DFT results

At the DFT-r2SCAN level, Mg<sub>3</sub>PtAl<sub>3</sub>Ge<sub>2</sub> (P-62m) (remark: metallic, and in good metals electrons carry most of the heat) shows an electronic part of the thermal conductivity at room temperature derived from the electrical resistivity via the W–F law of 57 W/(m·K), a K/μ of 1.81, a longitudinal speed of sound of 5.45 km/s, a transverse acoustic velocity of 3.07 km/s, an average elastic wave velocity v<sub>m</sub> of 3.42 km/s, a Debye temperature T<sub>D</sub> of 392 K and a κ<sub>min</sub> of 0.96 W/(m·K).
At the DFT-r2SCAN level, Pt<sub>2</sub>RhSn (P4/mmm) (remark: metallic, and in good metals electrons carry most of the heat) shows an electronic part of the thermal conductivity at room temperature derived from the electrical resistivity via the W–F law of 16 W/(m·K), a K/μ of 2.44, a longitudinal speed of sound of 4.65 km/s, a transverse acoustic velocity of 2.39 km/s, an average elastic wave velocity v<sub>m</sub> of 2.68 km/s, a Debye temperature T<sub>D</sub> of 318 K and a κ<sub>min</sub> of 0.83 W/(m·K).
According to DFT-r2SCAN, LaYPdPt (Amm2) (remark: metallic, and in good metals electrons carry most of the heat) has an electronic part of the thermal conductivity at room temperature derived from the electrical resistivity via the W–F law of 35 W/(m·K), a K/μ of 3.22, a longitudinal speed of sound of 3.68 km/s, a transverse acoustic velocity of 1.72 km/s, an average elastic wave velocity v<sub>m</sub> of 1.94 km/s, a Debye temperature T<sub>D</sub> of 201 K and a κ<sub>min</sub> of 0.48 W/(m·K).
At the DFT-r2SCAN level, CaPt<sub>3</sub>P (P4/nmm) (remark: metallic, and in good metals electrons carry most of the heat) shows an electronic part of the thermal conductivity at room temperature derived from the electrical resistivity via the W–F law of 10 W/(m·K), a K/μ of 2.50, a longitudinal speed of sound of 4.36 km/s, a transverse acoustic velocity of 2.23 km/s, an average elastic wave velocity v<sub>m</sub> of 2.50 km/s, a Debye temperature T<sub>D</sub> of 286 K and a κ<sub>min</sub> of 0.72 W/(m·K).